DFT results

* Ce$_{2}$Se$_{2}$BrCl [P$\bar{4}$m2, tetragonal]: OFR2 (remark: another spin order may be lower) net magnetic moment 2.00 μB/formula unit
* URu2Si2 [I4/mmm]: PBEsol+U+SOC (remark: not the ground state) total magnetization 1.24 μB per formula unit
* Na$_{2}$Sr$_{2}$Ag$_{15}$ [R$\bar{3}$m, rhombohedral]: DFT-PBEsol net moment per formula unit 0.00 μB
* Cs$_{2}$TlIO$_{6}$ [Fm$\bar{3}$m, cubic]: r2SCAN+rVV10 magnetic moment per formula unit 0.00 μB
* Cu$_{3}$TeS$_{3}$Cl [R3m, rhombohedral]: DFT-HSE06 magnetic moment 0.00 μB per formula unit
* copper selenate [Cmcm, orthorhombic]: DFT-PBE (remark: other calculations of this phase find no net moment) magnetic moment 1.00 μB/formula unit
* Co$_{3}$PbC [Pm$\bar{3}$m, cubic]: DFT-PBE (remark: another spin order may be lower) total magnetic moment per formula unit 2.18 μB
* Li6Mn2O5F3 [C2/m]: r2SCAN+U (remark: the magnetic order is undecided) total spin moment 1.00 μB/formula unit
* Mg$_{4}$MnSTe$_{4}$ [I$\bar{4}$, tetragonal]: DFT-HSE06 (remark: other calculations of this phase find no net moment) magnetic moment 5.0 μB per formula unit
* A15 V$_{3}$Pt: DFT-r2SCAN total magnetic moment 0.00 μB per formula unit
* PdNi$_{5}$ [P$\bar{3}$m1, trigonal]: DFT (LDA) (remark: another spin order may be lower) magnetic moment 3.39 μB per formula unit
* Cs$_{2}$LiCoF$_{6}$ [P$\bar{3}$m1, trigonal]: PBE0-1/3 (remark: other calculations of this phase find no net moment) total magnetic moment 4.0 μB per formula unit
* Nb2WMoO8 [Cmmm]: DFT-PBEsol (remark: another spin order may be lower) net moment 0.63 μB/formula unit
* manganese metavanadate [C2/c, monoclinic]: DFT-r2SCAN total magnetic moment per formula unit 5.00 μB
* KZnBi [P63/mmc]: DFT-r2SCAN net magnetic moment 0.00 μB/formula unit
* YCoSi [P4/nmm, tetragonal]: optB88-vdW magnetic moment per formula unit 0.22 μB